K₂ZnSnSe₄ (I4̄2m, #121) / r2SCAN+rVV10 / mean Bader charge (K) 0.81 e / mean Bader charge (Zn) 0.81 e / mean Bader charge (Sn) 1.27 e / mean Bader charge (Se) -0.92 e
Ta₄GeC₂N (P6̄m2, #187) / r2SCAN / mean Bader charge (Ta) 1.70 e / mean Bader charge (Ge) -0.97 e / mean Bader charge (C) -2.06 e / mean Bader charge (N) -1.73 e
La₂Pt₄CuSn₃ (P4̄m2, #115) / r2SCAN / mean Bader charge (La) 1.67 e / mean Bader charge (Pt) -1.24 e / mean Bader charge (Cu) 0.09 e / mean Bader charge (Sn) 0.50 e
Fe₈O₉ (P1̄, #2) / r2SCAN+U / mean Bader charge (Fe) 1.55 e / mean Bader charge (O) -1.37 e
SrYNi₂P₂ (P6₃/mmc, #194) / r2SCAN / mean Bader charge (Sr) 1.37 e / mean Bader charge (Y) 1.80 e / mean Bader charge (Ni) -0.36 e / mean Bader charge (P) -1.23 e
Rb₄HgAs₂ (R3̄m, #166) / r2SCAN+rVV10 / mean Bader charge (Rb) 0.73 e / mean Bader charge (Hg) -0.39 e / mean Bader charge (As) -1.27 e
SrMg2GeSi (I4mm) / r2SCAN / mean Bader charge (Sr) 1.38 e / mean Bader charge (Mg) 1.50 e / mean Bader charge (Ge) -2.20 e / mean Bader charge (Si) -2.17 e
Ca₂Cu₄Ga₃Ge (P4̄m2, #115) / r2SCAN / mean Bader charge (Ca) 1.41 e / mean Bader charge (Cu) -0.46 e / mean Bader charge (Ga) -0.18 e / mean Bader charge (Ge) -0.43 e
La₄MnSn₈ (Pmm2, #25) / r2SCAN / mean Bader charge (La) 1.41 e / mean Bader charge (Mn) 0.19 e / mean Bader charge (Sn) -0.73 e
Rb2CuCl3 (Pnma) / r2SCAN+rVV10 / mean Bader charge (Rb) 0.85 e / mean Bader charge (Cu) 0.60 e / mean Bader charge (Cl) -0.77 e
Tl3Ce3InS8 (R-3m) / r2SCAN+rVV10 / mean Bader charge (Tl) 0.63 e / mean Bader charge (Ce) 1.93 e / mean Bader charge (In) 1.44 e / mean Bader charge (S) -1.14 e
Ba₂Zn₃ (Cmcm, #63) / r2SCAN / mean Bader charge (Ba) 1.09 e / mean Bader charge (Zn) -0.72 e
Y₂CoSi₂ (C2/m, #12) / r2SCAN / mean Bader charge (Y) 1.55 e / mean Bader charge (Co) -0.69 e / mean Bader charge (Si) -1.20 e
Ba₂CeNbO₆ (I4/m, #87) / r2SCAN+U / mean Bader charge (Ba) 1.58 e / mean Bader charge (Ce) 2.08 e / mean Bader charge (Nb) 2.87 e / mean Bader charge (O) -1.35 e
Cs5AsP4Se12 (P42/m) / r2SCAN+rVV10 / mean Bader charge (Cs) 0.81 e / mean Bader charge (As) 0.67 e / mean Bader charge (P) 0.45 e / mean Bader charge (Se) -0.54 e
LuFe₂O₄ (Pm, #6) / r2SCAN+U / mean Bader charge (Lu) 2.18 e / mean Bader charge (Fe) 1.66 e / mean Bader charge (O) -1.37 e